Simulation summary

[rVV10] PbB2SO2F2 (Cm) (remark: doubtful: the cell and its end members may not have kept one structure): PbB2O3F2–PbB2S3F2 mixing energy (P31m endmembers as reference) = 38.86 meV per atom